Simulation summary

Crystal & Symmetry & Theory & Remark & Result \\
\hline
lanthanum(III) fluoride (LaF$_{3}$) & P6$_{3}$/mmc, no. 194 & DFT (r2SCAN) & - & net magnetic moment μ 0.00 μB per atom \\
BaGeP$_{2}$S$_{6}$ & P2$_{1}$, no. 4 & DFT (r2SCAN) & - & maximum longitudinal piezoelectric stress coefficient 0.54 C/m2; largest d$_{33}$ over all crystal orientations 17.4 pC/N; maximum piezoelectric voltage constant g$_{33}$ 142.8 mV m/N; max. piezoelectric shear coefficient d$_{shear}$ 19.2 pC/N; hydrostatic piezoelectric strain constant 5.3 pC/N; maximum electromechanical coupling coefficient k_t² 6.0 % \\
Pb$_{2}$SnGeF$_{8}$ & P4mm, no. 99 & DFT (LDA) & doubtful: it includes the strain energy of another functional's geometry & formation energy -2.53 eV/atom \\
YBi$_{2}$O$_{4}$I & P4/mmm, no. 123 & HSE06+D3 & - & net magnetic moment μ 0.00 μB per atom \\